Li4VO4F (P21) / r2SCAN / magnetic moment per atom 0.00 Bohr magnetons per atom
C4 Hg1 N4 S4 Zn1 (I$\bar{4}$) / r2SCAN / principal component of the electric field gradient at the nitrogen site -2.74 ×10²¹ V/m² / electric field gradient asymmetry η at the nitrogen nucleus 0.71 / size of the N NMR quadrupolar coupling C$_Q$ 1.36 MHz / highest-frequency N NQR line 1.26 MHz / principal component of the electric field gradient at the sulfur site 19.7 ×10²¹ V/m² / electric field gradient asymmetry η at the sulfur nucleus 0.74